Calculations on Tl3LaSm2S6 (space group C2/m) with r2SCAN+rVV10 shifted to the HSE06 gap (remark: 4f levels left out) yield a calculated energy difference ΔE (absorption onset minus band gap) of 0.86 eV, a direct optical absorption onset E_onset at 10 μm⁻¹ of 3.85 eV, a coefficient of direct absorption for 589 nm light of 0.00 per μm and an ideal solar conversion efficiency of a 0.5 micron thick PV cell without phonon-assisted absorption of 2.2 %.
Calculations on Ba2SeO5 (space group I4mm) with r2SCAN yield a minimum Se–O interatomic distance of 1.67 Å and a minimum Ba–O interatomic distance of 2.74 Å.
With r2SCAN, we obtain for chalcopyrite zinc silicon diarsenide a mass-specific heat capacity at 300 K of 0.371 kJ/(kg K).
With r2SCAN+rVV10 with HSE06 band edges, we obtain for tetragonal V3S (110) on top of cubic MgO (100) (remark: this method failed a lab check: a barrier's change between two metals on one substrate) a Schottky barrier Φ_n of 2.47 eV and a Schottky barrier Φ_p of 4.23 eV.
Calculations on GaCr2Te4 (space group Fd-3m) with r2SCAN+rVV10 yield a minimum Ga–Te interatomic distance of 2.68 Å and a minimum Cr–Te interatomic distance of 2.76 Å.
Calculations on Si4GeC3 (space group P-43m, no. 215) with HSE03 yield a cell volume per atom of 13 Å³ per atom.
With r2SCAN, we obtain for La2Cu3Ga4Sn (space group P-4m2, no. 115) a reflectance at a wavelength of 450 nm of 54 %, a reflectance at a wavelength of 550 nm of 55 %, a reflectance at a wavelength of 633 nm of 55 % and a reflectance at a wavelength of 650 nm of 55 %.
With MS0, we obtain for CdHgZn4S6 (space group P3m1, no. 156) a calculated E_g of 1.2 eV.
With r2SCAN+D3(BJ), we obtain for AgS2TaO7 (space group Cmcm) (-0.8% biaxial strain in the (100) plane) a m_h* (harmonic average over directions) of 3.488 m₀.
With HSE06, we obtain for the (0001) surface of CaMg2As2 (space group P-3m1) (ending in Mg over As, from the bulk band edges) a surface EA of 2.0 eV.
Calculations on Ca2Pd3Al5 (space group Ibam, no. 72) with r2SCAN yield an unscreened Drude plasma energy of 3.52 eV, an unscreened plasma energy (minimum over polarisation directions) of 3.45 eV, a lowest plasmon frequency of 13.80 eV, a plasmonic FOM (−Re ε/Im ε) at 633 nm of 0.74, a solar absorptance at zero transmittance of 36 % and a VLT (10 nm film) of 36 %.
Calculations on AlCl3 (aluminum trichloride) (space group C2/m, no. 12) (temperature: 300 K) with r2SCAN+rVV10 yield a 50% thermal conductivity accumulation frequency of 63 cm^-1 and a 90% thermal conductivity accumulation frequency of 171 cm^-1.
With r2SCAN+rVV10, we obtain for La4AsN2Te2 (space group C2/m) an elastic tensor component C11 of 88.1 GPa, an elastic tensor component C12 of 30.5 GPa, an elastic tensor component C13 of 34.2 GPa, an elastic tensor component C22 of 104 GPa, an elastic tensor component C23 of 39.0 GPa and an elastic tensor component C33 of 83.6 GPa.
Calculations on ilmenite-type zinc tin trioxide with r2SCAN yield a 1D u_rms(Zn) at 0 K of 0.043 Å, a 1D u_rms(Sn) at 0 K of 0.031 Å and a 1D u_rms(O) at 0 K of 0.053 Å.
With r2SCAN+rVV10, we obtain for SrMgCl4 (space group I41/a, no. 88) an occupation n_3p per Cl atom of 5.8 and an occupied Cl 3p band centre relative to the VBM of -1.30 eV.
With HSE06, we obtain for Nb at the Ca position in cubic calcium difluoride (dopant: Nb, 12.5%) (remark: doubtful: the cell's symmetry or starting geometry may have kept it from a lower structure) a calculated E_LUMO − E_HOMO of 1.289 eV.